Calculated properties

r2SCAN run on TaFeSr2O6 (Fm-3m, cubic) (remark: not the ground state) finished: highest zone-center phonon frequency of the computed cell = 861.2 1/cm, maximum local spin moment = 4.077 μ_B
r2SCAN shifted to the HSE06 gap run on MoZnMg2N4 (I-42m, tetragonal) finished: direct-transition absorption onset at α = 1 × 10⁴ cm⁻¹ = 3.50 eV, calculated blueshift of the absorption onset from the bandgap = 0.75 eV, direct-transition absorption onset at α = 10 × 10⁴ cm⁻¹ = 3.94 eV, α at 589 nm (direct transitions only) = 0.00 per μm, theoretical maximum power conversion efficiency of a 0.5 μm thick solar cell from direct absorption = 1.4 %